DFT results

| compound | space group | method | result |
|---|---|---|---|
| triclinic Hg₂CdO₂(SO₄) | P1̄ | r²SCAN | unit cell volume 295.4 Å³; number of formula units Z 2 |
| orthorhombic Mg₂Cd₂Se₃S | Pmm2 | PBEsol | cell volume V 165.5 Å³; number of formula units Z 1 |
| tetragonal YScPb | I4/mmm | PET-OMat-S (machine-learned potential) | cell volume V (Z = 4) 330.5 Å³ |
| orthorhombic Sn₃MgO₄ | Amm2 | r2SCAN+rVV10 | unit cell volume 273.3 Å³; number of atoms in the cell 16; volume per atom 17.08 Å³ |
| 4H-ZnS | P63mc | r²SCAN | unit-cell volume 156.6 Å³; number of formula units Z 4 |
| monoclinic In₅BP₆ | C2/m | TM | conventional cell volume 458.0 Å³; number of formula units Z 2 |
| PbSn2O6 | P21/c | r²SCAN | cell volume V 225.5 Å³; number of atoms in the cell 18 |
| chalcopyrite CuGaS₂ | I4̄2d | LDA | volume of the conventional unit cell 285.9 Å³; number of formula units Z 4 |
| Ge2N2O | Cmc21 | MACE-MPA-0 (machine-learned potential) | volume of the conventional unit cell 283.1 Å³; number of formula units Z 4; volume per atom 14.16 Å³ |
| orthorhombic CaZn₂Al₄ | Cmmm | r²SCAN | cell volume V (14 atoms) 255.5 Å³ |
| monoclinic ZrGeSi₄N₈ | Pm | GFN1-xTB (tight binding) | unit cell volume (14 atoms) 167.5 Å³ |
| triclinic Cr₄Ti₅GeO₁₈ | P1 | HSEsol | unit-cell volume (28 atoms) 275.8 Å³ |
| CoCu2 | Fm-3m | EAM (force field) | volume of the unit cell (Z = 4) 170.5 Å³ |
| hexagonal ordered Cs₂HgP₀.₅As₀.₅ | P6̄m2 | r2SCAN+SOC | volume of the conventional unit cell 315.5 Å³; number of atoms in the cell 8 |
| trigonal SrHfV₂O₈ | P3̄m1 | HSE06 | unit cell volume (Z = 1) 187.5 Å³ |
| trigonal LiYAg₂P₂ | P3̄m1 | HSE06 | volume of the unit cell 105.2 Å³; number of formula units Z 1 |
| hexagonal Na₃As | P6₃/mmc | r2SCAN+rVV10 | unit cell volume 195.1 Å³; number of formula units Z 2 |
| Au2CuInSb | P3m1 | PBE | unit cell volume 105.2 Å³; number of atoms in the cell 5; volume per atom 21.05 Å³ |
| PdCu4Sb | F-43m | r²SCAN | unit cell volume 331.2 Å³; number of formula units Z 4 |
| rhombohedral BaLaNO | R3m | MACE-MPA-0 (machine-learned potential) | unit cell volume (hexagonal axes, Z = 3) 240.1 Å³ |
| LiPd2Mg | Fm-3m | PET-OMat-S (machine-learned potential) | unit-cell volume 237.7 Å³; number of formula units Z 4; volume per atom 14.86 Å³ |
| NaF(BF4) | P-1 | r²SCAN | unit cell volume 204.7 Å³; number of atoms in the cell 14 |
| monoclinic YInGaAlN₄ | Cm | PBEsol | volume of the unit cell (Z = 2) 219.0 Å³; volume per atom 13.69 Å³ |
| HfGe | Cmcm | PBEsol | unit cell volume (Z = 4) 142.1 Å³ |
| Nb9Fe2Ru | C2/m | BEEF-vdW | volume of the unit cell (24 atoms) 394.7 Å³ |
| orthorhombic NaBaOsH₇ | C222₁ | PBEsol | unit cell volume (Z = 4) 492.8 Å³; volume per atom 12.32 Å³ |
| tetragonal NaLi₂P₂ | I4/mmm | r²SCAN | volume of the unit cell 171.9 Å³; number of formula units Z 2 |
| TcB3O8 | Pna21 | r2SCAN+rVV10 | cell volume V (Z = 4) 668.6 Å³; volume per atom 13.93 Å³ |
| monoclinic Cu₂IrO₅ | C2/c | r²SCAN | unit-cell volume 330.6 Å³; number of atoms in the cell 32 |
| monoclinic ordered Sn₀.₂₅Ge₀.₇₅ | C2 | PET-MAD-S 1.6 (machine-learned potential) | unit cell volume 622.0 Å³; number of atoms in the cell 24; volume per atom 25.92 Å³ |
| hexagonal LuCr₆Si₆ | P6/mmm | PBE | cell volume V (Z = 1) 172.2 Å³; volume per atom 13.25 Å³ |
| Lu2ZrO5 | Cmcm | r²SCAN | conventional cell volume (Z = 4) 478.4 Å³ |